Computed values

## cubic AlOsNaH₆ [F-43m]
r²SCAN+rVV10 results
magnetization M: 0.00 μB/atom

## rhombohedral RhNiO₃ [R3c]
r²SCAN results
magnetization M: 0.20 μB/atom

## tetragonal OsAgF₆ [P4₂/mcm]
r²SCAN results
remark: the magnetic order is undecided
magnetization M: 0.38 μB/atom

## tetragonal PdNi₂O₄ [P4/mmm]
r²SCAN+U results
magnetization M: 0.00 μB/atom

## CaLa2GeO6 [P21/c]
GGA-PBE results
magnetization M: 0.00 μB/atom

## monoclinic Co₄Ta₇B₇Te₂ [Cm]
r²SCAN+rVV10 results
remark: the magnetic order is undecided
magnetization M: 0.00 μB/atom

## SrMnBr6 [R-3]
r²SCAN+U+rVV10 results
magnetization M: 0.38 μB/atom

## hexagonal lithium borohydride [P6₃]
r²SCAN results
magnetization M: 0.00 μB/atom

## YCu2 [P6/mmm]
GGA-PBE results
magnetization M: 0.00 μB/atom

## orthorhombic Ta₃B₈ [Fmmm]
r²SCAN results
magnetization M: 0.00 μB/atom

## ScIrBi [F-43m]
GGA-PBEsol results
magnetization M: 0.00 μB/atom

## Cs2HfF6 [P-3m1]
rev-vdW-DF2 results
magnetization M: 0.00 μB/atom